First-principles data

crystal, space group, method, result
GaIn2O4F, Pnma, r2SCAN, unit cell volume (32 atoms) 377.9 Å³
MoGe, Pm-3m, LDA, unit cell volume 28.88 Å³; number of atoms in the cell 2; volume per atom 14.44 Å³
ZrTiO4, P-4m2, PBE, unit cell volume (6 atoms) 64.91 Å³; volume per atom 10.82 Å³
Ba4MgSn11O16, Pm, r2SCANh, unit cell volume (Z = 1) 624.6 Å³; volume per atom 19.52 Å³
Zn2CdSeTe2, C222, HSE06, unit cell volume 311.5 Å³; number of atoms in the cell 12
Ta3LaO9, Pnma, PBEsol, unit cell volume (52 atoms) 628.1 Å³
VNbTa2O10, Pm, r2SCAN, unit cell volume 187.9 Å³; number of atoms in the cell 14
W3Fe2Li2O12, Pbcn, r2SCAN, unit cell volume 1145 Å³; number of atoms in the cell 76
ordered ZnSe0.125Te0.875, Pmm2, PBEsol, unit cell volume 435.5 Å³; number of atoms in the cell 16
In2B2N3As, Pmm2, PET-OMat-S (machine-learned potential), unit cell volume (Z = 1) 112.4 Å³; volume per atom 14.05 Å³
GaPtSc, Pnma, r2SCAN, unit cell volume 207.1 Å³; number of formula units Z 4
Bi3GaSe2Te4, Imm2, PBEsol, unit cell volume 580.4 Å³; number of formula units Z 2; volume per atom 29.02 Å³
MgAg2SiS4, I-42m, HSE06, unit cell volume 348.6 Å³; number of atoms in the cell 16; volume per atom 21.79 Å³
PtY3Ge2, Pnma, r2SCAN, unit cell volume 563.0 Å³; number of formula units Z 4; volume per atom 23.46 Å³
Ir6Hf2B, Fm-3m, r2SCAN, unit cell volume (36 atoms) 520.9 Å³
half-Heusler PtTiGe, F-43m, PBE, unit cell volume (Z = 4) 214.8 Å³
simple cubic Ge, Pm-3m, r2SCAN, unit cell volume (1 atom) 19.21 Å³; volume per atom 19.21 Å³
Au4GaBa, P6/mmm, PBEsol, unit cell volume 137.5 Å³; number of atoms in the cell 6
BiAgBr4, P2/m, r2SCAN+rVV10, unit cell volume (6 atoms) 186.2 Å³
ScTaP2, P4/mmm, PBEsol, unit cell volume (4 atoms) 66.14 Å³; volume per atom 16.53 Å³
Cu3Mg3S4Te2, P3m1, HSE06, unit cell volume (12 atoms) 272.3 Å³; volume per atom 22.69 Å³
Cd2MgBeTe4, P-42m, r2SCAN, unit cell volume 250.8 Å³; number of formula units Z 1; volume per atom 31.35 Å³
InMgBiBr6, P-31c, r2SCAN+rVV10, unit cell volume 612.0 Å³; number of formula units Z 2
Pb2TeS, P4/mmm, PET-OMAD-S (machine-learned potential), unit cell volume (4 atoms) 119.9 Å³; volume per atom 29.97 Å³